Calculated properties

With PET-OMat-S (machine-learned potential), we obtain for InBr3 (P63/m, #176) (remark: doubtful: it relaxed to a cell whose proportions differ from the given one's by over 8%) a cell volume (8 atoms) of 386.7 Å³ and a volume per atom of 48.34 Å³.
Calculations on KAuSe (Pnma, #62) with r²SCAN yield a cell volume (Z = 4) of 392.3 Å³ and a volume per atom of 32.69 Å³.
Calculations on YRh4Ge6 (I-42m) with r²SCAN yield a cell volume (22 atoms) of 384.1 Å³.
With PBEsol, we obtain for FeCo5 (Cm, #8) a cell volume of 125.7 Å³, a number of atoms in the cell of 12 and a volume per atom of 10.47 Å³.
With PET-OMat-S (machine-learned potential), we obtain for MgSm2Y (P4mm, #99) a cell volume of 123.1 Å³, a number of atoms in the cell of 4 and a volume per atom of 30.77 Å³.
With PBEsol, we obtain for low-cristobalite AlPO4 (C2221) a cell volume (Z = 4) of 365.2 Å³.
With r²SCAN, we obtain for La5Ir2Ag2 (Cmce, #64) a cell volume (36 atoms) of 1006 Å³.
With r²SCAN, we obtain for V2MoFe (Pmma, #51) (remark: doubtful) a cell volume (Z = 2) of 107.6 Å³.
Calculations on CsCaBi (P4/nmm, #129) with HSEsol yield a cell volume of 263.7 Å³ and a number of formula units Z of 2.
With r2SCAN+D4, we obtain for Lu(OH)3 (P63) a cell volume (Z = 2) of 132.4 Å³.
Calculations on low-cristobalite GaPO4 with B3LYP yield a cell volume of 370.8 Å³ and a number of formula units Z of 4.
Calculations on YZr2Pt2AuSb4 (I-42d, #122) with r²SCAN yield a cell volume of 882.4 Å³ and a number of formula units Z of 4.